Calculated properties

* BiCl3O3Y2 (P2_1/m): PBE0 net magnetic moment 0.00 μB/formula unit
* Ce2Mo3O12 (P-421m): DFT (r2SCAN) (remark: the magnetic order is undecided) magnetic moment per formula unit 2.00 μB
* Cr8Cu3NiSe16 (R3m): DFT (r2SCAN) total magnetic moment 20.14 μB/formula unit
* Fe5Sn7 (I4mm): MS-PBEl (remark: other calculations of this phase find no net moment) magnetic moment 11.57 μB/formula unit
* MnNbNi9V (R3m): DFT (r2SCAN) magnetic moment per formula unit 5.2 μB
* V2RuAu (P4/nmm): DFT (r2SCAN) net magnetic moment 0.00 μB per formula unit
* BMg (P6_3/mmc): r²SCAN+rVV10 total spin moment per formula unit 0.00 μB
* NiO2Zn (Pmmm): DFT-PBEsol magnetic moment per formula unit 0.00 μB